First-principles data

| formula | space group | case | method | result |
|---|---|---|---|---|
| SrMn(SeO3)2 | P21/c | - | r2SCAN+U | Neel temperature 12 K; mean field temperature 21 K; Curie Weiss temperature -21 K; magnon bandwidth 2.2 meV; fastest magnon speed 1.3 km/s; slowest magnon speed 0.63 km/s |
| cuprite Cu₂O | - | vacancy–chlorine defect pair (V(Cu)–Cl(O)) | HSE06 | transition level above valence band (0/-1) 1.91 eV; transition level below conduction band (0/-1) 0.12 eV |
| MgAgZn4 | F-43m | - | r²SCAN | states at the Fermi level per eV per atom of its element (Ag 4d) 0.055; states at the Fermi level per eV per atom of its element (Zn 3d) 0.006 |
| VIrGe | F-43m | (110) surface, ending in VIrGe over VIrGe | r²SCAN | surface energy 2.40 J/m2 |
| AgHg2InSe4 | I-42m | - | PBEsol | formation energy -0.29 eV/atom |
| Ba2Au6GeSi | C2/m | - | r²SCAN | elastic constant (C11) 105 GPa; elastic constant (C12) 54.9 GPa; elastic constant (C13) 57.0 GPa; elastic constant (C22) 101 GPa; elastic constant (C23) 55.9 GPa; elastic constant (C33) 87.5 GPa |
| CaPt₃P | P4mm, no. 99 | - | r²SCAN | field gradient Vzz (Ca) 1.39 ×10²¹ V/m²; field gradient's asymmetry (Ca) 0.00; quadrupole coupling size (Ca) 1.37 MHz; highest NQR line (Ca) 0.294 MHz; field gradient Vzz (P) -2.29 ×10²¹ V/m²; field gradient's asymmetry (P) 0.00 |
| Sc₃AsS₂ | Immm, no. 71 | - | r²SCAN | resistivity rise at 300 K 0.38 % per K; resistivity at 77 K 2.7 μΩ cm; resistivity of 8nm wire along best of three axes at 300 K 31 μΩ cm; current weighted mean free path at 300 K 5.5 nm; Drude lifetime at 300 K 7.8 fs; electronic thermal conductivity by Wiedemann Franz at 300 K 33 W/(m K) |
| Li₄Ba₃Sb₄ | Immm, no. 71 | - | HSE06 with spin–orbit coupling | undoped conductivity over relaxation time (c, 300 K) 0.092 ×10¹⁸ per Ω m s; undoped conductivity over relaxation time (c, 600 K) 0.53 ×10¹⁸ per Ω m s; undoped conductivity over relaxation time (c, 900 K) 1.3 ×10¹⁸ per Ω m s |
| La₂O₂Te | I4/mmm, no. 139 | - | r²SCAN | electron effective mass 1.80 m_e |
| CoNiPt | P2₁/m, no. 11 | - | r²SCAN | resistivity times mean free path along worst axis 12.5 ×10⁻¹⁶ Ω m²; spin polarisation of current 52 % |
| K₂CuMnS₄ | Fddd, no. 70 | - | r²SCAN | mean Bader charge (K) 0.84 e; mean Bader charge (Cu) 0.57 e; mean Bader charge (Mn) 1.15 e; mean Bader charge (S) -0.85 e |